crystal & space group & theory & result \\
\hline
InMg2Ni3 & R-3m & DFT-LDA & unit cell volume (hexagonal axes, Z = 3) 258.8 Å³; volume per atom 14.38 Å³ \\
NaNbO3 & R3c & r2SCAN meta-GGA & unit-cell volume (hexagonal axes, Z = 6) 359.1 Å³ \\
BaCd(SO4)2 & P-3c1 & HSE06 hybrid DFT & unit cell volume 360.2 Å³; number of atoms in the cell 24; volume per atom 15.01 Å³ \\
IrRh5TaW & Amm2 & r2SCAN+rVV10 & unit cell volume 226.6 Å³; number of formula units Z 2 \\
Pd9TiZn2 & P4/mmm & r2SCAN meta-GGA & cell volume (Z = 1) 175.4 Å³ \\
CO2 & R-3c & HSE06+D3 & unit cell volume (hexagonal axes) 1093 Å³; number of formula units Z 24 \\
AlLu & Pbcm & r2SCAN meta-GGA & unit cell volume (Z = 8) 348.3 Å³ \\
MgTi2C & P63/mmc & r2SCAN meta-GGA & unit cell volume 123.8 Å³; number of formula units Z 2 \\
Ge4Si3Ti & P-43m & DFT (PBE) & conventional cell volume (Z = 1) 185.8 Å³ \\
AgCr2KO7 & Pnma & r2SCAN meta-GGA & conventional cell volume 657.8 Å³; number of atoms in the cell 44 \\
LaO7ScSi2 & C2 & DFT (PBEsol) & conventional cell volume 279.3 Å³; number of atoms in the cell 22; volume per atom 12.69 Å³ \\
TaTi & Pm-3m & r2SCAN meta-GGA & unit cell volume (Z = 1) 34.76 Å³ \\